Calculated properties

crystal	space group	functional	result	observed
hexagonal Al3 Ba5 In2 Sn1	P-6m2, no. 187	r2SCAN	convex hull distance ΔE_hull 0.0 meV per atom; cohesive energy per atom 3.17 eV/atom; DOS at EF 0.36 per eV per atom; γ_bare 9.3 mJ/(mol K²); density 4.97 g/cm3; ΔHf (incl. SOC) -0.537 eV/atom	-
monoclinic Au2 Ba5 Ir1	C2/c, no. 15	r2SCAN	convex hull distance ΔE_hull 34 meV per atom; cohesive energy per atom 3.50 eV/atom; DOS at EF 0.54 per eV per atom; γ_bare 10.16 mJ/(mol K²); density 6.69 g/cm3; ΔHf (incl. SOC) -0.463 eV/atom	-
trigonal Mg1 Pt2 Zn2 Zr1	P-3m1, no. 164	r2SCAN	convex hull distance ΔE_hull 78 meV per atom; cohesive energy per atom 4.34 eV/atom; DOS at EF 0.53 per eV per atom; γ_bare 7.56 mJ/(mol K²); density 10.61 g/cm3; ΔHf (incl. SOC) -0.706 eV/atom	-
triclinic Nb1 Pt1 S2 Te2	P1, no. 1	PBEsol+DMFT	γ 12.588 mJ/(mol K²)	-
trigonal Cl9 K1 W3	P-31m, no. 162	r2SCAN+U	S_vib at 50 K 74 J/(mol K); S_vib at 100 K 179 J/(mol K); S_vib at 200 K 346 J/(mol K); S_vib at 298 K 462 J/(mol K); S_vib at 600 K 680 J/(mol K); S_vib at 1000 K 844 J/(mol K)	-
tetragonal Au1 La2 O4	I4/mmm, no. 139	r2SCAN	convex hull distance ΔE_hull 93 meV per atom; cohesive energy per atom 5.92 eV/atom; DOS at EF 0.06 per eV per atom; γ_bare 0.98 mJ/(mol K²); density 8.28 g/cm3; ΔHf (incl. SOC) -2.689 eV/atom	-
rhombohedral Ba3 La1 S6 Sc1	R-3c, no. 167	r2SCAN+rVV10	S_vib at 50 K 43 J/(mol K); S_vib at 100 K 131 J/(mol K); S_vib at 200 K 276 J/(mol K); S_vib at 298 K 376 J/(mol K); S_vib at 600 K 561 J/(mol K); S_vib at 1000 K 700 J/(mol K)	-
rhombohedral boron monoselenide (BSe)	R-3m, no. 166	r2SCAN+rVV10	S_vib at 50 K 2.2 J/(mol K); S_vib at 100 K 9.2 J/(mol K); S_vib at 200 K 24.2 J/(mol K); S_vib at 298 K 36.8 J/(mol K); S_vib at 600 K 65.4 J/(mol K); S_vib at 1000 K 89.4 J/(mol K)	-
ZrNbIr10	C2/m	PBEsol+DMFT	γ 19.82 mJ/(mol K²)	-
hexagonal Nb1 S2 Sn1	P-6m2, no. 187	r2SCAN	convex hull distance ΔE_hull 106 meV per atom; cohesive energy per atom 4.78 eV/atom; DOS at EF 0.25 per eV per atom; γ_bare 2.40 mJ/(mol K²); density 5.64 g/cm3; ΔHf (incl. SOC) -0.876 eV/atom	Nb1 S2 Sn1 (P63/mmc): density = 5.51 g/cm³ (X-ray density, X-ray powder diffraction)
tetragonal Al4 Ba1 O12 Sb2	I4/m, no. 87	r2SCAN	heat capacity Cv at 50 K 32 J/(mol K); heat capacity Cv at 100 K 93 J/(mol K); heat capacity Cv at 200 K 234 J/(mol K); heat capacity Cv at 298 K 325 J/(mol K); heat capacity Cv at 600 K 426 J/(mol K); heat capacity Cv at 1000 K 456 J/(mol K)	-
rhombohedral O4 Sn1 Sr3	R3m, no. 160	PET-MAD, harmonic, at constant volume, on a structure that the potential relaxed and DFT didn't	constant-volume heat capacity CV at 298 K (MLIP, harmonic approximation) 177.6 J/(mol K)	-